Calculated properties

Al2Be4Ge2MgN8 in P2/c
functional: r²SCAN
enthalpy of formation: -1.0 eV/atom